When tetragonal Mg2ZrNi4Ge (space group No. 123) is calculated with hybrid DFT (HSE06), the cell volume V is 110.9 Å³ and the number of atoms in the cell is 8.

When rhombohedral FeCo2Ni (space group No. 160) is calculated with DFT (PBE), the conventional cell volume (hexagonal axes, 12 atoms) is 132.6 Å³.